First-principles data

## VNi2Ag (P4/mmm, tetragonal)
HSE results
conventional cell volume (Z = 1): 51.02 Å³

## InZn (C2/m)
WC results
conventional cell volume: 80.34 Å³
number of formula units Z: 2
volume per atom: 20.08 Å³